First-principles data

| Formula | Space group | Case | Method | Remark | Result |
|---|---|---|---|---|---|
| zinc blende ZnS | - | sulfur-site carbon | DD-RSH-CAM | further charges may be stable | emission width at 300 K (electron capture at charge 0) 0.48 eV |
| Ba2AlNbO6 | Fm-3m | Nb vacancy | r²SCAN with HSE06 band edges | - | emission width at 300 K (electron capture at charge -4) 0.48 eV |
| NaCa2IO6 | P21/c | Li on Ca's site | r²SCAN with HSE06 band edges | further charges may be stable | emission width at 300 K (electron capture at charge 0) 0.73 eV |
| devitrite (Na<sub>2</sub>Ca<sub>3</sub>Si<sub>6</sub>O<sub>16</sub>) | - | oxygen-site nitrogen, Wyckoff position 2i (0.28, 0.02, 0.54) | r²SCAN with HSE06 band edges | - | emission width at 300 K (electron capture at charge 0) 0.87 eV |
| M'-LuTaO<sub>4</sub> | P2/c, no. 13 | lutetium vacancy | r²SCAN with HSE06 band edges | further charges may be stable | emission width at 300 K (electron capture at charge -2) 0.75 eV |
| Mg2(SeO3)F2 | Pnma | interstitial Mg | r²SCAN with HSE06 band edges | further charges may be stable | emission width at 300 K (hole capture at charge +1) 0.89 eV |
| monoclinic RbLiMoO<sub>4</sub> | Cc, no. 9 | interstitial hydrogen atom | r²SCAN with HSE06 band edges | - | emission width at 300 K (hole capture at charge 0) 0.76 eV |
| layered perovskite La<sub>2</sub>Ti<sub>2</sub>O<sub>7</sub> | P2<sub>1</sub>, no. 4 | interstitial hydrogen atom | DD-RSH-CAM | - | emission width at 300 K (hole capture at charge 0) 0.80 eV |
| triclinic CsSnSe<sub>3</sub> | P-1, no. 2 | selenium vacancy, Wyckoff position 2i (0.19, 0.62, 0.61) | r²SCAN+rVV10 with HSE06 band edges | further charges may be stable; From another starting structure this defect rearranged the whole cell, so a lower form exists, its energies are upper limits, and its levels may be wrong | emission width at 300 K (hole capture at charge -1) 0.40 eV |
| baddeleyite-type TaON | - | nitrogen on the oxygen site | r²SCAN with HSE06 band edges | further charges may be stable | emission width at 300 K (electron capture at charge 0) 0.48 eV |
| trigonal LiCaYBr<sub>6</sub> | P-31c, no. 163 | bromine self-interstitial | r²SCAN+rVV10 with HSE06 band edges | - | emission width at 300 K (electron capture at charge 0) 0.65 eV |
| tetragonal KNaLaNbO<sub>5</sub> | P4/nmm, no. 129 | sodium-site magnesium | r²SCAN with HSE06 band edges | further charges may be stable | emission width at 300 K (hole capture at charge 0) 0.71 eV |
| orthorhombic SrIn<sub>2</sub>S<sub>4</sub> | Fddd, no. 70 | indium self-interstitial | r²SCAN+rVV10 with HSE06 band edges | further charges may be stable | emission width at 300 K (electron capture at charge +2) 0.47 eV |
| monoclinic TiSn<sub>9</sub>O<sub>20</sub> | C2/m, no. 12 | oxygen-site fluorine, Wyckoff position 4i (0.06, 0, 0.25) | r²SCAN with HSE06 band edges | further charges may be stable | emission width at 300 K (hole capture at charge 0) 0.59 eV |
| monoclinic Ag<sub>2</sub>Ga<sub>2</sub>TeS<sub>3</sub> | C2, no. 5 | gallium on the silver site | r²SCAN with HSE06 band edges | further charges may be stable | emission width at 300 K (hole capture at charge 0) 0.37 eV |
| cubic perovskite SrSiO<sub>3</sub> | - | strontium-site lithium | r²SCAN with HSE06 band edges | further charges may be stable | emission width at 300 K (electron capture at charge 0) 0.69 eV |